formula & space group & functional & result \\
\hline
Ta & Im$\bar{3}$m, #229 & SevenNet-l3i5 (machine-learned potential) & volume of the conventional unit cell 36.65 Å³; number of atoms in the cell 2 \\
titanium niobium gallium carbide (TiNbGaC) & P6$_3$mc, #186 & r²SCAN & conventional cell volume (8 atoms) 111.7 Å³; volume per atom 13.96 Å³ \\
MgNiCu intermetallic & Imma, #74 & r2SCAN+rVV10 & cell volume 159.1 Å³; number of atoms in the cell 12 \\
Ge1 Si7 & P$\bar{4}$m2, #115 & PET-OMat-S (machine-learned potential) & unit cell volume 166.2 Å³; number of formula units Z 1 \\
Pb2SSe & P4/nmm & rVV10 & unit-cell volume 231.4 Å³; number of atoms in the cell 8 \\
As2 Se4 Sr1 & P1, #1 & r²SCAN & unit-cell volume 208.3 Å³; number of formula units Z 1; volume per atom 29.76 Å³ \\
Sr$_3$Zn$_3$Bi intermetallic & P6$_3$/m, #176 & r²SCAN & volume of the unit cell 432.5 Å³; number of formula units Z 2 \\
titanium tantalum carbide (Ti$_2$TaC$_2$) & C2/m, #12 & r²SCAN & cell volume V (20 atoms) 246.6 Å³ \\